- Mg₂Rh₅B₂As (P4/mbm, No. 127): r2SCAN energy above hull 0.0 meV/atom, cohesive energy 5.21 eV/atom, states at Fermi level 0.39 per eV per atom, unenhanced Sommerfeld coefficient 9.3 mJ/(mol K²), density 8.56 g/cm³
- YTiSn (P4/nmm, No. 129): r2SCAN energy above hull 0.0 meV/atom, cohesive energy 4.66 eV/atom, states at Fermi level 0.40 per eV per atom, unenhanced Sommerfeld coefficient 2.79 mJ/(mol K²), density 5.85 g/cm³, formation energy with spin-orbit coupling -0.643 eV/atom
- Sr₂Rh₃Ir₂B₄ (Fmmm, No. 69): r2SCAN energy above hull 0.0 meV/atom, cohesive energy 6.02 eV/atom, states at Fermi level 0.34 per eV per atom, unenhanced Sommerfeld coefficient 8.9 mJ/(mol K²), density 9.59 g/cm³, formation energy with spin-orbit coupling -0.654 eV/atom
- Zr₂Ni₅Rh (Pbam, No. 55): r2SCAN energy above hull 10 meV/atom, cohesive energy 5.50 eV/atom, states at Fermi level 0.50 per eV per atom, unenhanced Sommerfeld coefficient 9.52 mJ/(mol K²), density 9.08 g/cm³
- ScZrAu (Pnma, No. 62): r2SCAN energy above hull 57 meV/atom, cohesive energy 4.92 eV/atom, states at Fermi level 0.37 per eV per atom, unenhanced Sommerfeld coefficient 2.61 mJ/(mol K²), density 8.63 g/cm³, formation energy with spin-orbit coupling -0.583 eV/atom
- UMn5P3 (Pnma): r2SCAN energy above hull 0.0 meV/atom, cohesive energy 4.23 eV/atom, states at Fermi level 0.49 per eV per atom, unenhanced Sommerfeld coefficient 10.44 mJ/(mol K²), density 7.97 g/cm³, formation energy with spin-orbit coupling -0.702 eV/atom
- V₆NiSi (Pm3̄, No. 200): r2SCAN energy above hull 26 meV/atom, cohesive energy 4.98 eV/atom, states at Fermi level 1.12 per eV per atom, unenhanced Sommerfeld coefficient 21.04 mJ/(mol K²), density 6.44 g/cm³
- LaFe₁₂B₆ (R3̄m, No. 166): r2SCAN energy above hull 78 meV/atom, cohesive energy 5.27 eV/atom, states at Fermi level 0.61 per eV per atom, unenhanced Sommerfeld coefficient 27.4 mJ/(mol K²), density 7.13 g/cm³
- Sc2RhPt9 (P4/mmm): r2SCAN energy above hull 28 meV/atom, cohesive energy 6.11 eV/atom, states at Fermi level 0.88 per eV per atom, unenhanced Sommerfeld coefficient 24.8 mJ/(mol K²), density 17.35 g/cm³, formation energy with spin-orbit coupling -0.708 eV/atom
- Cr2TaO6 (P-31m): r2SCAN+U energy above hull 50 meV/atom, states at Fermi level 0.50 per eV per atom, unenhanced Sommerfeld coefficient 10.62 mJ/(mol K²), density 6.95 g/cm³, formation energy with spin-orbit coupling -2.557 eV/atom
- LiAg₃Ru₂O₆ (C2/m, No. 12): r2SCAN energy above hull 0.0 meV/atom, cohesive energy 4.28 eV/atom, states at Fermi level 0.11 per eV per atom, unenhanced Sommerfeld coefficient 3.2 mJ/(mol K²), density 7.10 g/cm³
- Ba₂RuAgN (P4/mmm, No. 123): r2SCAN+rVV10 energy above hull 50 meV/atom, cohesive energy 4.21 eV/atom, states at Fermi level 0.41 per eV per atom, unenhanced Sommerfeld coefficient 4.80 mJ/(mol K²), density 6.62 g/cm³
- PuRu2 (Fd-3m): r2SCAN energy above hull 15 meV/atom, cohesive energy 5.48 eV/atom, states at Fermi level 1.45 per eV per atom, unenhanced Sommerfeld coefficient 10.26 mJ/(mol K²), density 13.88 g/cm³, formation energy with spin-orbit coupling -0.240 eV/atom [experiment: density 14.06 g/cm³ (Cu2Mg type, from X-ray cell)]
- RuRhGaGe (F4̄3m, No. 216): r2SCAN energy above hull 82 meV/atom, cohesive energy 5.04 eV/atom, states at Fermi level 0.25 per eV per atom, unenhanced Sommerfeld coefficient 2.40 mJ/(mol K²), density 10.54 g/cm³
- Pt₂ZnGa₃ (Pmc2₁, No. 26): r2SCAN energy above hull 48 meV/atom, cohesive energy 4.11 eV/atom, states at Fermi level 0.19 per eV per atom, unenhanced Sommerfeld coefficient 2.64 mJ/(mol K²), density 11.9 g/cm³, formation energy with spin-orbit coupling -0.534 eV/atom
- CuMnSn2Te5 (Cmc21): r2SCAN+rVV10 energy above hull 87 meV/atom, cohesive energy 3.21 eV/atom, states at Fermi level 0.49 per eV per atom, unenhanced Sommerfeld coefficient 10.44 mJ/(mol K²), density 6.53 g/cm³, formation energy with spin-orbit coupling -0.200 eV/atom